At the r2SCAN meta-GGA level, TaVAl intermetallic (Cmcm, no. 63) shows a unit cell volume of 368.6 Å³ and a number of formula units Z of 8.

At the HSE06 hybrid DFT level, Hf2CO (P4/mmm, no. 123) shows a unit cell volume (4 atoms) of 47.96 Å³.

According to PBEsol+D3(BJ)+U, PbSnAu2Ag2O4 (C2, no. 5) has a volume of the conventional unit cell (20 atoms) of 316.7 Å³.

According to HSE06 hybrid DFT, CrV2CN2 (Fmmm) (remark: doubtful) has a volume of the conventional unit cell (Z = 4) of 211.3 Å³.